Simulation summary

Y2MgAg5 (I4/mmm) by r2SCAN → permittivity at 633 nm (ε1) -6.5, permittivity at 633 nm (ε2) 12
Sr-Ag-Au compound Sr6Ag5Au (Cmmm, no. 65) by r2SCAN → absorption of a small sphere in water (400 to 700 nm) 32 μm²/μm³, absorption of a small sphere in water (700 to 1350 nm) 15 μm²/μm³
La2AgAuSi2 (lanthanum silver gold silicide) (P-6m2, no. 187) by r2SCAN → colour CIELAB (L*) 70, colour CIELAB (a*) 4, colour CIELAB (b*) 2, colour CIELAB (C*) 5
Mo3B2 (molybdenum boride) (P4/mbm, no. 127), j: 0.27, double counting: fixed, bands: r2scan, kelvin: 600 by r2SCAN+DMFT at 600 K with J = 0.27 eV and a fixed double counting → magnetic ions' share of the states at the poorer edge of the gap by DMFT, taken as 0 if there is no gap or a wide band sets it 0.00 %